Simulation summary

crystal & system & functional & remark & result \\
\hline
monoclinic hafnium(IV) oxide & defect pair of a Sn-for-Hf substitution and the O self-interstitial & HSE06 & the host may rearrange around Sn_Hf–O_i(-4) & pairing energy for Fermi energy at the conduction band edge (positive = bound) -0.13 eV \\
4H-carborundum & defect pair of a Be-for-Si substitution and O in an interstitial position & HSE06 & Be_Si–O_i can rearrange into a lower defect & pairing energy for Be$_{\mathrm{Si}}$ (q = -1) + O$_{\mathrm{i}}$ (q = +1) ⇌ (Be$_{\mathrm{Si}}$–O$_{\mathrm{i}}$) (q = 0) (positive = bound) 2.58 eV; pairing energy for Be$_{\mathrm{Si}}$ (q = -1) + O$_{\mathrm{i}}$ (q = 0) ⇌ (Be$_{\mathrm{Si}}$–O$_{\mathrm{i}}$) (q = -1) (positive = bound) 1.58 eV; pairing energy for Be$_{\mathrm{Si}}$ (q = -2) + O$_{\mathrm{i}}$ (q = 0) ⇌ (Be$_{\mathrm{Si}}$–O$_{\mathrm{i}}$) (q = -2) (positive = bound) 0.86 eV \\